When BaMn2VO4(AsO4) (space group Ibca) is calculated with r2SCAN+U, the maximum atomic magnetic moment μ_max is 4.17 μ_B, the μ0M is 0.00 T and the lowest energy among non-FM spin configurations, referenced to FM is -45 meV per magnetic atom. When Fe3IrCd (space group Cmcm) is calculated with r2SCAN meta-GGA (remark: the magnetic order is undecided), the maximum atomic magnetic moment μ_max is 3.24 μ_B, the μ0M is 1.50 T, the spin polarization ratio at the Fermi energy (absolute value) is 19 % and the lowest energy among non-FM spin configurations, referenced to FM is 0.0 meV per magnetic atom. When Mn2Pd2Al (space group I4/mmm) is calculated with r2SCAN meta-GGA, the maximum atomic magnetic moment μ_max is 3.89 μ_B, the μ0M is 0.00 T, the spin polarization ratio at the Fermi energy (absolute value) is 0.00 % and the lowest energy among non-FM spin configurations, referenced to FM is -254 meV per magnetic atom. When Ca2CuNiN2 (space group P4_2/mnm) is calculated with r2SCAN meta-GGA, the maximum atomic magnetic moment μ_max is 0.64 μ_B, the μ0M is 0.13 T, the spin polarization ratio at the Fermi energy (absolute value) is 100 % and the lowest energy among non-FM spin configurations, referenced to FM is 14 meV per magnetic atom. When AgCd3(H2PO3)8·4H2O (space group P1) is calculated with r2SCAN+rVV10 (remark: the magnetic order is undecided), the maximum atomic magnetic moment μ_max is 0.55 μ_B, the μ0M is 0.02 T and the lowest energy among non-FM spin configurations, referenced to FM is 0.0 meV per magnetic atom. When L21 Co2FeGa is calculated with r2SCAN meta-GGA, the maximum atomic magnetic moment μ_max is 2.95 μ_B, the μ0M is 1.319 T and the spin polarization ratio at the Fermi energy (absolute value) is 6 %. Measurements on it find a saturation moment per atom of 1.29 μB. We ran r2SCAN meta-GGA on La2PdIrO6 (space group Pbca) and found that its maximum atomic magnetic moment μ_max is 0.45 μ_B, its μ0M is 0.00 T and its lowest energy among non-FM spin configurations, referenced to FM is -4 meV per magnetic atom. When Pd4Au (space group I4/m) is calculated with r2SCAN meta-GGA, the maximum atomic magnetic moment μ_max is 0.33 μ_B, the μ0M is 0.20 T, the spin polarization ratio at the Fermi energy (absolute value) is 68 % and the lowest energy among non-FM spin configurations, referenced to FM is 7 meV per magnetic atom. When Fe5CoSn2 (space group Amm2) is calculated with r2SCAN meta-GGA, the maximum atomic magnetic moment μ_max is 2.79 μ_B, the μ0M is 1.56 T, the spin polarization ratio at the Fermi energy (absolute value) is 12 % and the lowest energy among non-FM spin configurations, referenced to FM is 42 meV per magnetic atom. We ran r2SCAN meta-GGA on KRuO3 (space group Pm-3m) and found that its maximum atomic magnetic moment μ_max is 1.22 μ_B, its μ0M is 0.00 T and its lowest energy among non-FM spin configurations, referenced to FM is -209 meV per magnetic atom. When Ni5PtZn2 (space group I4/mmm) is calculated with r2SCAN meta-GGA, the maximum atomic magnetic moment μ_max is 0.60 μ_B, the μ0M is 0.35 T, the spin polarization ratio at the Fermi energy (absolute value) is 55 % and the lowest energy among non-FM spin configurations, referenced to FM is 40 meV per magnetic atom. We ran r2SCAN meta-GGA on CuNbO4 (space group C2/m) and found that its maximum atomic magnetic moment μ_max is 0.96 μ_B, its μ0M is 0.00 T and its lowest energy among non-FM spin configurations, referenced to FM is -104 meV per magnetic atom. We ran r2SCAN meta-GGA on Gd2HfO5 (space group Cmcm) and found that its maximum atomic magnetic moment μ_max is 6.83 μ_B, its μ0M is 0.00 T and its lowest energy among non-FM spin configurations, referenced to FM is -4 meV per magnetic atom. We ran r2SCAN meta-GGA on Nb4VS8 (space group P6_3/mmc) (remark: the magnetic order is undecided) and found that its maximum atomic magnetic moment μ_max is 1.77 μ_B, its μ0M is 0.09 T, its spin polarization ratio at the Fermi energy (absolute value) is 11 % and its lowest energy among non-FM spin configurations, referenced to FM is -1 meV per magnetic atom. When Ba2ScWO6 (space group R-3m) is calculated with r2SCAN+U, the maximum atomic magnetic moment μ_max is 0.43 μ_B, the μ0M is 0.00 T and the lowest energy among non-FM spin configurations, referenced to FM is -4 meV per magnetic atom. We ran r2SCAN meta-GGA on LiV2N3 (space group Cmcm) (remark: the magnetic order is undecided) and found that its maximum atomic magnetic moment μ_max is 0.41 μ_B, its μ0M is 0.00 T, its spin polarization ratio at the Fermi energy (absolute value) is 0.00 % and its lowest energy among non-FM spin configurations, referenced to FM is -3 meV per magnetic atom.